Calculations on the PtTeSe/ZrS2 vdW heterojunction with r2SCAN+rVV10 with HSE06 band edges yield a CBO (PtTeSe relative to ZrS2) of 0.416 eV.

Calculations on orthorhombic InLiRb2P2 (#72) with r2SCAN+rVV10 yield a ΔEf of -0.63 eV/atom.

Calculations on orthorhombic Ni12MgSi12 (#47) (no spin) with DFT-r2SCAN yield a volumetric mass density of 5.81 g cm⁻³, a cohesive energy of 4.96 eV/atom and a DOS(EF) of 0.254 per eV per atom.

With r2SCAN+rVV10, we obtain for F-43m LuNiSb(110) on Pm-3m LaAlO3(110) a work of separation of 1.24 J m-2, a minimum atom–atom distance between film and substrate of 2.00 Å and an interfacial dipole of 0.53 eV.

Calculations on monoclinic Ir3Ba2O8 (#12) with DFT-r2SCAN yield an energy above the hull (EAH) of 42 meV per atom, a cohesive energy of 5.29 eV/atom, a volumetric mass density of 8.27 g cm⁻³ and a SOC-corrected formation energy of -1.606 eV/atom.

With r2SCAN+rVV10, we obtain for orthorhombic SnCdAg2S4 (#31) a largest phonon frequency in the Brillouin zone of 366 cm^-1, a maximum ωLO(Γ) of 366 cm^-1, a mean vibrational frequency of 171 cm^-1, a θD (from mean phonon frequency) of 328 K, a maximum phonon gap of 56 cm^-1 and a zero-point vibrational energy of 31.8 meV per atom.

With Stillinger-Weber (force field), we obtain for rhombohedral Zn4HgS4Te (#160) an elastic tensor component C44 of 25.02 GPa, a VRH Poisson's ratio of 0.348, a polycrystalline P-wave velocity of 5.223 km/s, a vt (polycrystal) of 2.521 km/s and a ΘD (elastic) of 298.1 K.

With r2SCAN+rVV10, we obtain for monoclinic Pd5Te3 (#5) a cell volume per atom of 20.5 Å³/atom.

With DFT-r2SCAN, we obtain for hexagonal Pd6Ge2Sb (#189) a Sb NQCC (absolute value) of 153 MHz and a position of the highest-frequency peak in the antimony NQR spectrum of 45.9 MHz.

Calculations on orthorhombic Ag2TmGdTe4 (#35) with r2SCAN+rVV10 shifted to the HSE06 gap (remark: 4f levels left out) yield a calculated offset of the absorption onset above the band gap of 0.48 eV, a direct-transition absorption onset at α = 10 × 10⁴ cm⁻¹ of 2.34 eV, a direct absorption coefficient at 589 nm of 3.8 per μm and a photovoltaic efficiency limit of a 0.5 μm film from direct optical transitions of 19.5 %.

With DFT-r2SCAN, we obtain for tetragonal RbCsTe (#129) (-1.5% biaxial strain in the (001) plane) a cell length a of 6.094 Å, a cell parameter along the c axis of 8.886 Å, a volumetric mass density of 3.482 g cm⁻³, a mean nearest-neighbour distance of 3.748 Å, a shortest Rb–neighbor distance in the first coordination shell of 3.701 Å and a distance from Rb to its farthest first-shell neighbor of 3.701 Å.

Calculations on substitutional Ge on the B site in monoclinic Sn5BF13 (#14) with DFT-HSE06 yield an E(1+/1−) - E_VBM of 2.02 eV and an E_CBM - E(1+/1−) of 2.90 eV.

With r2SCAN+rVV10, we obtain for monoclinic Bi2La4N2Se (#12) a G-modulus of 20.7 GPa, a Young's modulus E of 52.6 GPa, a ν of 0.27, a volumetric mass density of 6.75 g cm⁻³, an incompressibility K of 32.5 GPa and a universal anisotropy of 2.9.

Calculations on conduction-band electrons in tetragonal InNi2Ti2Sb (#122) with r2SCAN+SOC (remark: The undoped crystal's own electrons and holes change the coefficient by 10 μV/K or more up to 10¹⁹ per cm³ at 600 K and up to 10²⁰ at 900 K, and the second set's often at heavier doping and lower temperature too. Those values hang on the gap, and on giving electrons and holes the same relaxation time. HSE06 gives these bands a gap of 0.60 eV) yield a highest power factor normalised by the relaxation time at 300 K of 15 ×10¹⁰ W/(m K² s), a highest power factor normalised by the relaxation time at 600 K of 36 ×10¹⁰ W/(m K² s) and a highest power factor normalised by the relaxation time at 900 K of 56 ×10¹⁰ W/(m K² s).

Calculations on an oxygen divacancy (V_O–V_O) in alpha-quartz silica with DFT-HSE06 (remark: v_O–v_O(+4) may not be converged) yield a metastable E(4+/3+) - E_VBM of 3.36 eV and a metastable E_CBM - E(4+/3+) of 4.42 eV.

With HSE06+SOC, we obtain for the In0.375Al0.5Ga0.125N/Al0.9375In0.0625N interface, (0001) orientation, at the in-plane lattice constant of GaN a CBO (Al0.9375In0.0625N relative to In0.375Al0.5Ga0.125N) of 1.53 eV, a calculated band gap Eg of In0.375Al0.5Ga0.125N of 2.47 eV and a calculated band gap Eg of Al0.9375In0.0625N of 4.72 eV.